DFT results

1. barium copper fluoride BaCu2F7 (space group Imma): r²SCAN density ρ 4.32 g/cm3, cohesive energy per atom 4.08 eV atom⁻¹, electronic DOS g(E_F) 0.302 per eV per atom
2. Zr3Tl (space group Pm-3m): r²SCAN density ρ 8.87 g/cm3, cohesive energy per atom 4.94 eV atom⁻¹, electronic DOS g(E_F) 0.739 per eV per atom
3. potassium telluride K2Te3 (space group Immm): r²SCAN density ρ 4.12 g/cm3, energy relative to the most stable decomposition products 11 meV per atom, cohesive energy per atom 2.56 eV atom⁻¹
4. EuMg(CO3)2 (space group R-3c): r²SCAN density ρ 4.31 g/cm3, energy relative to the most stable decomposition products 9 meV per atom, cohesive energy per atom 5.91 eV atom⁻¹
5. cesium cobalt chloride CsCoCl4 (space group P-1): r2SCAN+rVV10 density ρ 3.65 g/cm3, cohesive energy per atom 3.28 eV atom⁻¹
6. NiAs-type NiTe: r2SCAN+rVV10 density ρ 8.59 g/cm3, energy relative to the most stable decomposition products 35 meV per atom, cohesive energy per atom 3.88 eV atom⁻¹, electronic DOS g(E_F) 0.65 per eV per atom [observed: density 8.5 g/cm³ (NiAs type, X-ray density, X-ray powder diffraction), cohesive energy 660 kJ/mol (heats of formation)]
7. Ti4V2CN (space group P-3m1): r²SCAN density ρ 5.099 g/cm3, mean NN distance 2.268 Å, unit-cell parameter a 2.932 Å, lattice parameter c 13.97 Å, average of the 12 shortest interatomic distances from the V site 2.882 Å
8. thallium scandium selenide TlScSe2 (space group R-3m): r2SCAN+rVV10 density ρ 6.59 g/cm3, cohesive energy per atom 4.45 eV atom⁻¹
9. barium manganese selenide Ba3MnSe5 (space group P63/m): r2SCAN+rVV10 density ρ 5.65 g/cm3, energy relative to the most stable decomposition products 38 meV per atom, cohesive energy per atom 4.43 eV atom⁻¹
10. PdPt2Zn intermetallic (space group Cmmm): r²SCAN density ρ 15.92 g/cm3, energy relative to the most stable decomposition products 16 meV per atom, cohesive energy per atom 4.59 eV atom⁻¹, electronic DOS g(E_F) 0.77 per eV per atom
11. potassium manganese oxide KMnO4 (space group I41/a): r2SCAN+U density ρ 2.77 g/cm3 [observed: KMnO4 (Pnma): density 2.7 g/cm³ (given as specific gravity)]
12. LiNiAsO4 (space group Imma): r²SCAN density ρ 5.06 g/cm3, cohesive energy per atom 4.53 eV atom⁻¹